DFT results

According to DFT (r2SCAN), Pb4ZnS2Te3 [R3m] has a volume of the conventional unit cell (hexagonal axes) of 1126 Å³ and a number of atoms in the cell of 30.

At the GFN1-xTB (tight binding) level, Al3P2As [Pmn21] shows a volume of the conventional unit cell (12 atoms) of 257.5 Å³ and a volume per atom of 21.46 Å³.

At the DFT (r2SCAN) level, Cu4PbSiS4Se2 [Cm] shows a volume of the conventional unit cell (24 atoms) of 487.6 Å³.

At the MACE-MPA-0 (machine-learned potential) level, SnSi3O8 [Immm] shows a volume of the conventional unit cell of 220.9 Å³ and a number of atoms in the cell of 24.

According to vdW-DF3-opt2, ScHfPt4Si2 [Amm2] has a volume of the conventional unit cell of 253.8 Å³, a number of atoms in the cell of 16 and a volume per atom of 15.86 Å³.

At the MACE-MPA-0 (machine-learned potential) level, AgPd5 [C2/m] shows a volume of the conventional unit cell of 190.9 Å³ and a number of formula units Z of 2.

At the rev-vdW-DF2 level, GeSe [I4/mmm] shows a volume of the conventional unit cell of 88.58 Å³ and a number of formula units Z of 2.

At the DFT (r2SCAN) level, NaCuS [P63/mmc] shows a volume of the conventional unit cell of 106.1 Å³ and a number of atoms in the cell of 6.